tetragonal AgMgAsO$_{4}$ in I$\bar{4}$, tetragonal, point defect Si$_{As}$, in equilibrium with the phases into which the crystal would decompose by r²SCAN with HSE06 band edges (remark: further charges may be stable) => defect formation energy at the valence band maximum (q = +1) 1.97 eV, defect formation energy at the valence band maximum (q = 0) 1.19 eV, defect formation energy at the valence band maximum (q = -1) 3.24 eV
SbSiTe3 in R-3, #148, bromine substituting for tellurium, in the growth that favours it most by r²SCAN+rVV10 with HSE06 band edges => defect formation energy at the valence band maximum (q = +1) 0.38 eV, defect formation energy at the valence band maximum (q = -1) 1.91 eV
orthorhombic CaNb$_{2}$O$_{4}$ in Pbcm, orthorhombic, point defect V$_{Nb}$, site 4d at 0.16 0.75 0.25, in the growth that favours it most by r²SCAN with HSE06 band edges => defect formation energy at the valence band maximum (q = -3) 5.79 eV
tetragonal SrCuSeF in P4/nmm, tetragonal, point defect Mg$_{Cu}$, in the growth that favours it most by r²SCAN with HSE06 band edges => defect formation energy at the valence band maximum (q = +1) 0.71 eV, defect formation energy at the valence band maximum (q = -1) 5.55 eV
monoclinic MgSiAsP in Cc, monoclinic, point defect O$_{As}$, in the growth that favours it most by r²SCAN with HSE06 band edges => defect formation energy at the valence band maximum (q = +1) 1.58 eV, defect formation energy at the valence band maximum (q = 0) 2.34 eV, defect formation energy at the valence band maximum (q = -1) 3.60 eV
BaMg5As4 in P-3m1, interstitial H, in the growth that favours it most by r²SCAN with HSE06 band edges => defect formation energy at the valence band maximum (q = +1) 0.87 eV, defect formation energy at the valence band maximum (q = -1) 1.97 eV
palmierite-type Ba$_{3}$V$_{2}$O$_{8}$, point defect W$_{V}$, in the growth that favours it most by r²SCAN with HSE06 band edges (remark: further charges may be stable) => defect formation energy at the valence band maximum (q = +1) -3.47 eV, defect formation energy at the valence band maximum (q = -1) 6.17 eV
monoclinic LaCuTeS in P2$_{1}$/c, monoclinic, point defect La$_{Cu}$, in the growth that favours it most by r²SCAN with HSE06 band edges (remark: further charges may be stable) => defect formation energy at the valence band maximum (q = +2) 2.10 eV, defect formation energy at the valence band maximum (q = +1) 3.12 eV, defect formation energy at the valence band maximum (q = 0) 4.17 eV
zinc-blende CdTe, point defect F$_{Te}$, in the growth that favours it most by r²SCAN+rVV10 with HSE06 band edges => defect formation energy at the valence band maximum (q = +1) 0.56 eV, defect formation energy at the valence band maximum (q = 0) 2.02 eV, defect formation energy at the valence band maximum (q = -1) 2.84 eV
Sr6Y2Ga4O15 in C2, Y on Sr's site, site 2b at 0 0.94 0.5, in the growth that favours it most by r²SCAN with HSE06 band edges (remark: further charges may be stable) => defect formation energy at the valence band maximum (q = +1) -2.99 eV
orthorhombic Mg$_{2}$GeSe$_{4}$ in Pnma, orthorhombic, point defect Sb$_{Ge}$, in the growth that favours it most by r²SCAN with HSE06 band edges => defect formation energy at the valence band maximum (q = +1) -0.36 eV, defect formation energy at the valence band maximum (q = 0) 1.10 eV, defect formation energy at the valence band maximum (q = -1) 2.88 eV
kyawthuite (BiSbO$_{4}$), point defect Pb$_{Bi}$, in the growth that favours it most by r²SCAN with HSE06 band edges => defect formation energy at the valence band maximum (q = -1) 2.83 eV